Calculated properties

weberite Na₂MgScF₇ was studied in r²SCAN, where its Mg-site Vzz equals -1.54 ×10²¹ V/m², its η of the EFG at Mg equals 0.18, its magnitude of the Mg quadrupole coupling constant equals 7.42 MHz, its highest ν_NQR(Mg) equals 2.21 MHz, its Sc-site Vzz equals 3.44 ×10²¹ V/m² and its η of the EFG at Sc equals 0.41.
TiZn3 (space group Pmmn) was studied in r²SCAN, where its Ti-site Vzz equals -1.59 ×10²¹ V/m², its η of the EFG at Ti equals 0.66, its magnitude of the Ti quadrupole coupling constant equals 9.49 MHz and its highest ν_NQR(Ti) equals 1.94 MHz.
Ca₂AgGa₆Sn (space group P-4m2, no. 115) was studied in r²SCAN, where its Ca-site Vzz equals -0.81 ×10²¹ V/m², its η of the EFG at Ca equals 0.83, its magnitude of the Ca quadrupole coupling constant equals 0.799 MHz, its highest ν_NQR(Ca) equals 0.158 MHz, its Ag-site Vzz equals -5.70 ×10²¹ V/m² and its η of the EFG at Ag equals 0.00.
CaPd₃Au₂ (space group P6/mmm, no. 191) was studied in r²SCAN, where its Ca-site Vzz equals 2.47 ×10²¹ V/m², its η of the EFG at Ca equals 0.00, its magnitude of the Ca quadrupole coupling constant equals 2.44 MHz, its highest ν_NQR(Ca) equals 0.522 MHz, its Pd-site Vzz equals 6.53 ×10²¹ V/m² and its η of the EFG at Pd equals 0.28.
Within r2SCAN+rVV10, Ac₂SiBr₂ (space group P-3m1, no. 164) is found to have an Ac-site Vzz of 9.20 ×10²¹ V/m², a η of the EFG at Ac of 0.00, a Si-site Vzz of -0.123 ×10²¹ V/m², a Br-site Vzz of -2.13 ×10²¹ V/m² and a η of the EFG at Br of 0.00.
Within r²SCAN, Cs2Au2Cd3 (space group C2/m) is found to have a Cs-site Vzz of -13.2 ×10²¹ V/m², a η of the EFG at Cs of 0.39, a magnitude of the Cs quadrupole coupling constant of 1.09 MHz and a highest ν_NQR(Cs) of 0.231 MHz.
Fe₆NiIr (space group P4/mmm, no. 123) was studied in r²SCAN, where its Ni-site Vzz equals 1.18 ×10²¹ V/m², its η of the EFG at Ni equals 0.00, its magnitude of the Ni quadrupole coupling constant equals 4.61 MHz and its highest ν_NQR(Ni) equals 2.31 MHz.
SrCa2(TeO3)3 (space group P21) was studied in r²SCAN, where its Sr-site Vzz equals -3.57 ×10²¹ V/m², its η of the EFG at Sr equals 0.39, its magnitude of the Sr quadrupole coupling constant equals 26.3 MHz and its highest ν_NQR(Sr) equals 4.33 MHz.
Within r²SCAN, ScNi4Si (space group Cmmm) is found to have a Sc-site Vzz of 4.59 ×10²¹ V/m², a η of the EFG at Sc of 0.24, a magnitude of the Sc quadrupole coupling constant of 24.4 MHz, a highest ν_NQR(Sc) of 5.20 MHz, a Si-site Vzz of 3.40 ×10²¹ V/m² and a η of the EFG at Si of 0.58.
Within r²SCAN, Cs₂Cu₂CrS₄ (space group P4₂/mcm, no. 132) is found to have a Cs-site Vzz of -6.61 ×10²¹ V/m², a η of the EFG at Cs of 0.20, a magnitude of the Cs quadrupole coupling constant of 0.548 MHz, a highest ν_NQR(Cs) of 0.117 MHz, a Cu-site Vzz of 2.05 ×10²¹ V/m² and a η of the EFG at Cu of 0.24.
C13H12ClNO (space group P-1) was studied in r2SCAN+rVV10, where its O-site Vzz equals 14.8 ×10²¹ V/m², its η of the EFG at O equals 0.87, its magnitude of the O quadrupole coupling constant equals 9.18 MHz, its highest ν_NQR(O) equals 2.48 MHz, its N-site Vzz equals -8.41 ×10²¹ V/m² and its η of the EFG at N equals 0.29.
TaNiPt₄ (space group Cmmm, no. 65) was studied in r²SCAN, where its Ta-site Vzz equals -10.1 ×10²¹ V/m², its magnitude of the Ta quadrupole coupling constant equals 777 MHz, its highest ν_NQR(Ta) equals 166 MHz, its Ni-site Vzz equals -4.35 ×10²¹ V/m² and its η of the EFG at Ni equals 0.20.
Sc₂Mg₅Zn (space group Amm2, no. 38) was studied in r²SCAN, where its Zn-site Vzz equals 2.22 ×10²¹ V/m², its η of the EFG at Zn equals 0.51, its magnitude of the Zn quadrupole coupling constant equals 6.55 MHz and its highest ν_NQR(Zn) equals 1.88 MHz.
Within r2SCAN+rVV10, Zn₂SiTe₄ (space group P-42m, no. 111) is found to have a Zn-site Vzz of 2.01 ×10²¹ V/m², a η of the EFG at Zn of 0.60, a magnitude of the Zn quadrupole coupling constant of 5.94 MHz, a highest ν_NQR(Zn) of 1.68 MHz, a Si-site Vzz of -0.69 ×10²¹ V/m² and a η of the EFG at Si of 0.00.
Within r²SCAN, Sc₄GaS₂ (space group Cmcm, no. 63) is found to have a Ga-site Vzz of 2.91 ×10²¹ V/m², a η of the EFG at Ga of 0.75, a magnitude of the Ga quadrupole coupling constant of 12.0 MHz, a highest ν_NQR(Ga) of 6.55 MHz, a S-site Vzz of -0.93 ×10²¹ V/m² and a η of the EFG at S of 0.49.
Mg₄AgGa (space group C2/m, no. 12) was studied in r²SCAN, where its Ag-site Vzz equals -2.76 ×10²¹ V/m², its η of the EFG at Ag equals 0.51, its Ga-site Vzz equals 0.88 ×10²¹ V/m², its η of the EFG at Ga equals 0.50, its magnitude of the Ga quadrupole coupling constant equals 3.63 MHz and its highest ν_NQR(Ga) equals 1.89 MHz.
CaPt₃P (space group P4/nmm, no. 129) was studied in r²SCAN, where its Ca-site Vzz equals 1.24 ×10²¹ V/m², its η of the EFG at Ca equals 0.00, its magnitude of the Ca quadrupole coupling constant equals 1.22 MHz, its highest ν_NQR(Ca) equals 0.262 MHz, its P-site Vzz equals -1.80 ×10²¹ V/m² and its η of the EFG at P equals 0.00.
Within r²SCAN, Ba₇Nb₄MoO₂₀ (space group P3m1, no. 156) is found to have a Mo-site Vzz of 1.07 ×10²¹ V/m², a η of the EFG at Mo of 0.00, a magnitude of the Mo quadrupole coupling constant of 0.569 MHz and a highest ν_NQR(Mo) of 0.171 MHz.
Within r2SCAN+rVV10, SrAg₂SiSe₄ (space group I222, no. 23) is found to have an Ag-site Vzz of -10.9 ×10²¹ V/m², a η of the EFG at Ag of 0.89, a Sr-site Vzz of -2.82 ×10²¹ V/m², a η of the EFG at Sr of 0.05, a magnitude of the Sr quadrupole coupling constant of 20.8 MHz and a highest ν_NQR(Sr) of 3.47 MHz.
CoGe (space group Pnma) was studied in r²SCAN, where its Co-site Vzz equals 3.92 ×10²¹ V/m², its η of the EFG at Co equals 0.82, its magnitude of the Co quadrupole coupling constant equals 39.8 MHz, its highest ν_NQR(Co) equals 7.92 MHz, its Ge-site Vzz equals -8.40 ×10²¹ V/m² and its η of the EFG at Ge equals 0.47.
ZrGa (space group Cmcm, no. 63) was studied in r²SCAN, where its Zr-site Vzz equals 1.95 ×10²¹ V/m², its η of the EFG at Zr equals 0.66, its magnitude of the Zr quadrupole coupling constant equals 8.31 MHz, its highest ν_NQR(Zr) equals 2.33 MHz, its Ga-site Vzz equals 2.48 ×10²¹ V/m² and its η of the EFG at Ga equals 0.97.
CaYMg₂ (space group P4/mmm, no. 123) was studied in r²SCAN, where its Mg-site Vzz equals 0.60 ×10²¹ V/m², its η of the EFG at Mg equals 0.95, its magnitude of the Mg quadrupole coupling constant equals 2.87 MHz and its highest ν_NQR(Mg) equals 0.764 MHz.
Mg₃Pd₄Ga₂ (space group P-3m1, no. 164) was studied in r²SCAN, where its Ga-site Vzz equals 1.75 ×10²¹ V/m², its η of the EFG at Ga equals 0.03, its magnitude of the Ga quadrupole coupling constant equals 7.23 MHz and its highest ν_NQR(Ga) equals 3.62 MHz.
Within r²SCAN, Fe₃Ni (space group Immm, no. 71) is found to have a Ni-site Vzz of 0.81 ×10²¹ V/m², a η of the EFG at Ni of 0.64, a magnitude of the Ni quadrupole coupling constant of 3.16 MHz and a highest ν_NQR(Ni) of 1.69 MHz.